Calculated properties

Task: estimate the r2SCAN+rVV10 result for K4RbAs2 (R-3m).
Answer: unit cell volume (hexagonal axes) 1508 Å³ and number of formula units Z 6

Q: What does r²SCAN give for MoV2Ge2 (P4/mbm)?
A: The unit cell volume is 144.3 Å³ and the number of atoms in the cell is 10.

Task: estimate the MACE-MPA-0 (machine-learned potential) result for Ir6Hf3LuY2 (Immm).
Answer: unit cell volume 451.3 Å³ and number of atoms in the cell 24

Q: What does r²SCAN give for Mo2IBr6 (Cm)?
A: The unit cell volume (36 atoms) is 1283 Å³ and the volume per atom is 35.63 Å³.